{"formula": "wolframite-type MgMoO₄", "xc": "MACE-MPA-0 (machine-learned potential)", "volume of the conventional unit cell (Z = 2) [Å³]": 136.8}
{"formula": "Pb₂CdSeSTe", "sg": "Cm, no. 8", "xc": "GAM", "remark": "doubtful: it relaxed to a cell whose proportions differ from the given one's by over 8%", "volume of the conventional unit cell [Å³]": 784.4, "number of formula units Z": 4}
{"formula": "intermetallic AuAl", "sg": "P6/mmm, no. 191", "xc": "DFT-PBEsol", "volume of the conventional unit cell (6 atoms) [Å³]": 114.4}
{"formula": "Li₂CO₃", "sg": "Cc, no. 9", "xc": "DFT-r2SCAN", "volume of the conventional unit cell (24 atoms) [Å³]": 262.8}
{"formula": "NbNi2Al3", "sg": "P4/mmm", "xc": "PET-OMat-S (machine-learned potential)", "volume of the conventional unit cell [Å³]": 81.55, "number of formula units Z": 1}
{"formula": "SrHfSb2", "sg": "R-3m", "xc": "r2SCAN+rVV10", "volume of the conventional unit cell (hexagonal axes) [Å³]": 355.8, "number of atoms in the cell": 12}
{"formula": "LiGeSbTe₃", "sg": "P3m1, no. 156", "xc": "r2SCAN+rVV10", "volume of the conventional unit cell (6 atoms) [Å³]": 165.9}
{"formula": "Pd₄Pt₄SiGe₃", "sg": "I4mm, no. 107", "xc": "SOGGA", "volume of the conventional unit cell [Å³]": 364.5, "number of formula units Z": 2}
{"formula": "HgZn₄SeTe₄", "sg": "Cm, no. 8", "xc": "DFT-HSE06", "volume of the conventional unit cell [Å³]": 577.7, "number of formula units Z": 2}
{"formula": "intermetallic YRh₂Ga₂", "sg": "Fmmm, no. 69", "xc": "DFT-PBEsol", "volume of the conventional unit cell [Å³]": 345.9, "number of atoms in the cell": 20}
{"formula": "hafnium titanium oxide HfTiO₄", "sg": "I4₁/amd, no. 141", "xc": "SevenNet-l3i5+D3(BJ) (machine-learned potential)", "volume of the conventional unit cell (24 atoms) [Å³]": 290.7}
{"formula": "mercury cadmium telluride HgCd₅Te₆", "sg": "Cm, no. 8", "xc": "DFT-PBEsol", "volume of the conventional unit cell [Å³]": 822.5, "number of atoms in the cell": 24}